Simulation summary

[EAM (force field)] W2Ta (space group I4/mmm): volume of the conventional unit cell = 98.65 Å³, number of atoms in the cell = 6
[SevenNet-l3i5 (machine-learned potential)] UPd2Si2 (space group I4/mmm): unit cell volume = 170.6 Å³, number of atoms in the cell = 10, volume per atom = 17.06 Å³
[HSEsol] Cd₈Mg₂₇PoTe₃₆ (space group Pm): cell volume V = 2413 Å³, number of formula units Z = 1, volume per atom = 33.51 Å³
[DFT (r2SCAN)] HfSiSe (space group P4/nmm): conventional cell volume (6 atoms) = 115.7 Å³